Calculated properties

Q: What does r²SCAN+D3(BJ) give for ReTa3S6Se2 (Imm2, #44) (biaxially strained by +3% in the (010) plane)?
A: The maximum distance from Ta to its first-shell neighbors is 2.594 angstrom and the lattice strain perpendicular to the (010) planes is -1.587 %.